DFT results

ZrMn2Pd3 [P-3m1]; r2SCAN; unit-cell volume (12 atoms): 189.8 Å³; volume per atom: 15.82 Å³
Ba₂HfS₄ [#139]; PET-OMat-S (machine-learned potential); conventional cell volume: 390.9 Å³; number of atoms in the cell: 14; volume per atom: 27.92 Å³
Sn₄Te₃S₂Se₃ [#8]; rVV10; volume of the conventional unit cell: 684.7 Å³; number of formula units Z: 2
InGaGe [#194]; PET-OMat-S (machine-learned potential) (remark: doubtful: it relaxed to a cell whose proportions differ from the given one's by over 8%); unit cell volume (6 atoms): 149.6 Å³